Computed values

Compound	Space group	Method	Convex hull distance ΔE_hull [meV/atom]	E_coh [eV/atom]	D(EF) [per eV per atom]	γ_band [mJ/(mol K²)]	Theoretical density [g cm⁻³]
rhombohedral MoNb4S10	R3m	r2SCAN+rVV10	15	5.42	0.44	15.6	4.51